Computed values

PBEsol predicts that the indium gallium aluminum oxide In2GaAlO6 [P-6m2] has a static permittivity of 11.4.